Simulation summary

According to r2SCAN+rVV10, C₂H₇BF₄N₄O (P2₁/c) has an electron effective mass of 25.00 electron masses.
According to r2SCAN+rVV10, Ge2Bi2S2Te3 (R3m) has an electron effective mass of 0.24 electron masses.
According to LDA, Zn₆SSe₂Te₃ (Pm) has an electron effective mass of 0.09 electron masses.
According to HSE, ScBiO₄ (Cmmm) (at 4 GPa) has an electron effective mass of 0.29 electron masses.
At the HSE level, KHSe (P21/m) (remark: doubtful: it relaxed to a cell whose proportions differ from the given one's by over 8%) shows an electron effective mass of 0.35 electron masses.
According to r2SCAN+D3(BJ), Ba₂HfOS₃ (Immm) has an electron effective mass of 0.59 electron masses.
At the LDA level, K₂TeS₂ (Cmc2₁) shows an electron effective mass of 0.47 electron masses.
At the r²SCAN level, LiMgAlF₆ (P321) shows an electron effective mass of 0.58 electron masses.
At the MS2 level, ordered ZnS₀.₅Se₀.₅ (Cm) ([100] axis strained uniaxially by -0.5%) shows an electron effective mass of 0.16 electron masses.
According to r2SCAN+rVV10, spinel MgSc₂Te₄ has an electron effective mass of 0.45 electron masses.
At the r²SCAN level, TlCd₂PaO₆ (R3) shows an electron effective mass of 0.55 electron masses.
According to r²SCAN, Li₂AcRhH₈ (P-3m1) has an electron effective mass of 0.51 electron masses.